{"formula": "Ti₂Sc₂Sb₂N", "sg": "I4/mmm", "xc": "r²SCAN", "magnitude of the Ti quadrupole coupling constant [MHz]": 53.9, "highest zero-field quadrupole resonance frequency of the Ti nuclei [MHz]": 11.5, "Vzz(Sb) [×10²¹ V/m²]": -1.20, "ηQ(Sb)": 0.74, "magnitude of the Sb quadrupole coupling constant [MHz]": 15.7, "highest zero-field quadrupole resonance frequency of the Sb nuclei [MHz]": 4.34}
{"formula": "Ba2MnHfSe5", "sg": "Cmc21", "xc": "r²SCAN+rVV10", "magnitude of the Hf quadrupole coupling constant [MHz]": 1567, "highest zero-field quadrupole resonance frequency of the Hf nuclei [MHz]": 330}
{"formula": "Ti₂VO₆ (titanium vanadium oxide)", "sg": "P4₂/mnm", "xc": "r²SCAN+U", "magnitude of the V quadrupole coupling constant [MHz]": 10.7, "highest zero-field quadrupole resonance frequency of the V nuclei [MHz]": 2.30}
{"formula": "ZrGeTeSe₃", "sg": "Cmc2₁", "xc": "r²SCAN+rVV10", "magnitude of the Ge quadrupole coupling constant [MHz]": 63.0, "highest zero-field quadrupole resonance frequency of the Ge nuclei [MHz]": 10.5, "Vzz(Te) [×10²¹ V/m²]": 81.6, "ηQ(Te)": 0.02}
{"formula": "MgAg3Al2", "sg": "P63/mmc", "xc": "r²SCAN", "magnitude of the Al quadrupole coupling constant [MHz]": 6.56, "highest zero-field quadrupole resonance frequency of the Al nuclei [MHz]": 1.97}
{"formula": "KNaPb₂Br₆ (potassium sodium lead bromide)", "sg": "R3", "xc": "r²SCAN+rVV10", "magnitude of the Na quadrupole coupling constant [MHz]": 0.279, "highest zero-field quadrupole resonance frequency of the Na nuclei [MHz]": 0.139}
{"formula": "Rb2PaMoO6", "sg": "I4/mmm", "xc": "r²SCAN", "magnitude of the Mo quadrupole coupling constant [MHz]": 2.57, "highest zero-field quadrupole resonance frequency of the Mo nuclei [MHz]": 0.771}
{"formula": "Al₂RhCoFe₂Ti₂", "sg": "P-4m2", "xc": "r²SCAN", "magnitude of the Co quadrupole coupling constant [MHz]": 5.87, "highest zero-field quadrupole resonance frequency of the Co nuclei [MHz]": 1.26, "Vzz(Rh) [×10²¹ V/m²]": 1.04, "ηQ(Rh)": 0.00, "Vzz(Al) [×10²¹ V/m²]": 0.22, "ηQ(Al)": 0.97}
{"formula": "La2Mg6Ge3", "sg": "P-62m", "xc": "r²SCAN", "magnitude of the Ge quadrupole coupling constant [MHz]": 11.5, "highest zero-field quadrupole resonance frequency of the Ge nuclei [MHz]": 1.88}
{"formula": "CuSm₂As₃O", "sg": "Pnma", "xc": "r²SCAN", "magnitude of the O quadrupole coupling constant [MHz]": 0.588, "highest zero-field quadrupole resonance frequency of the O nuclei [MHz]": 0.176}
{"formula": "Pt₅ZnBi intermetallic", "sg": "P4/mmm", "xc": "r²SCAN", "magnitude of the Bi quadrupole coupling constant [MHz]": 152, "highest zero-field quadrupole resonance frequency of the Bi nuclei [MHz]": 25.4}
{"formula": "ThOI", "sg": "R-3m", "xc": "r²SCAN+rVV10", "magnitude of the O quadrupole coupling constant [MHz]": 0.255, "highest zero-field quadrupole resonance frequency of the O nuclei [MHz]": 0.076, "Vzz(I) [×10²¹ V/m²]": 7.57, "ηQ(I)": 0.00, "magnitude of the I quadrupole coupling constant [MHz]": 126, "highest zero-field quadrupole resonance frequency of the I nuclei [MHz]": 37.8}
{"formula": "CsRbPdH2", "sg": "R3m", "xc": "r²SCAN+rVV10", "magnitude of the Rb quadrupole coupling constant [MHz]": 5.43, "highest zero-field quadrupole resonance frequency of the Rb nuclei [MHz]": 2.72}
{"formula": "Ba3PtIn3Sn2", "sg": "P-62m", "xc": "r²SCAN", "magnitude of the In quadrupole coupling constant [MHz]": 76.0, "highest zero-field quadrupole resonance frequency of the In nuclei [MHz]": 12.6, "Vzz(Sn) [×10²¹ V/m²]": -33.8, "ηQ(Sn)": 0.00}
{"formula": "EuNi2P2", "sg": "I4/mmm", "xc": "r²SCAN", "magnitude of the Ni quadrupole coupling constant [MHz]": 5.43, "highest zero-field quadrupole resonance frequency of the Ni nuclei [MHz]": 2.72, "Vzz(P) [×10²¹ V/m²]": 6.96, "ηQ(P)": 0.00}
{"formula": "SrCr₃B₄O₁₂", "sg": "R32", "xc": "r²SCAN+U", "magnitude of the Cr quadrupole coupling constant [MHz]": 13.9, "highest zero-field quadrupole resonance frequency of the Cr nuclei [MHz]": 7.08}